Simulation summary

DFT (r2SCAN) gives intermetallic Y8GaSn2 in C2/m, #12 a tin 5s occupation number per atom of 1.3, a mean energy of the filled tin 5s states measured from the Fermi level of -7.74 eV, a tin 5p occupation number per atom of 3.2 and a mean energy of the filled tin 5p states measured from the Fermi level of -2.45 eV.
DFT (r2SCAN) gives intermetallic ScCoGa2 in Pnma, #62 a gallium 4p occupation number per atom of 2.4 and a mean energy of the filled gallium 4p states measured from the Fermi level of -3.42 eV.